Hf$_3$Ge$_2$(110) on top of GaSe(0001) (P6$_3$/mmc) by r²SCAN+rVV10 => minimum atom–atom distance between film and substrate 2.44 Å, interface dipole Δ -0.57 eV
TaAs$_2$(20$\bar{1}$) on top of Pb$_2$O$_3$(10$\bar{1}$) by r²SCAN+rVV10 => minimum atom–atom distance between film and substrate 1.73 Å, interface dipole Δ -0.02 eV
P42/mnm IrO2(100) on R3c BiAlO3(11-20) by r²SCAN+rVV10 => minimum atom–atom distance between film and substrate 1.90 Å
C2/c Pd5B2(100) on Pnna SnWO4(010) by r²SCAN+rVV10 => minimum atom–atom distance between film and substrate 2.31 Å, interface dipole Δ 0.58 eV
Cr(100) on top of rhombohedral CuAlO$_2$(01$\bar{1}$2) by r²SCAN+rVV10 => minimum atom–atom distance between film and substrate 1.98 Å, interface dipole Δ 0.38 eV
RuB$_2$(110) on top of Ba$_2$SnO$_4$(001) by r²SCAN+rVV10 => minimum atom–atom distance between film and substrate 1.34 Å, interface dipole Δ 3.29 eV
Ag(110) on top of CuInS$_2$(101), coincidence cell 3 by r²SCAN+rVV10 => minimum atom–atom distance between film and substrate 2.51 Å, interface dipole Δ -0.945 eV
WN(10$\bar{1}$0) on top of BaSe(100) by r²SCAN+rVV10 => minimum atom–atom distance between film and substrate 2.84 Å, interface dipole Δ 1.38 eV
Au(100) on top of AgAlSe$_2$(101), coincidence cell 4 by r²SCAN+rVV10 => minimum atom–atom distance between film and substrate 2.56 Å, interface dipole Δ 0.189 eV
YB$_2$(10$\bar{1}$0) on top of Bi$_2$Te$_3$(0001) by r²SCAN+rVV10 => minimum atom–atom distance between film and substrate 2.88 Å
I41md NbP(101) on I41/amd ZrSiO4(100) by r²SCAN+rVV10 => minimum atom–atom distance between film and substrate 2.09 Å, interface dipole Δ 0.13 eV
Fd-3m ZrMo2(111) on P-3m1 TiS2(0001) by r²SCAN+rVV10 => minimum atom–atom distance between film and substrate 2.40 Å, interface dipole Δ -2.22 eV